We ran r²SCAN on LiAg2VO4 (I-4, #82) and found that its Vzz(Li) is -0.02 ×10²¹ V/m², its EFG asymmetry parameter η at the Li site is 0.00, its magnitude of CQ(Li) is 0.019 MHz, its highest zero-field quadrupole resonance frequency of the Li nuclei is 0.010 MHz, its Vzz(V) is 0.147 ×10²¹ V/m² and its EFG asymmetry parameter η at the V site is 0.00.

When Sr2MgCu3Sb4 (P-4m2, #115) is calculated with r²SCAN, the Vzz(Sr) is 1.79 ×10²¹ V/m², the EFG asymmetry parameter η at the Sr site is 0.08, the magnitude of CQ(Sr) is 13.2 MHz, the highest zero-field quadrupole resonance frequency of the Sr nuclei is 2.20 MHz, the Vzz(Mg) is -0.34 ×10²¹ V/m² and the EFG asymmetry parameter η at the Mg site is 0.00.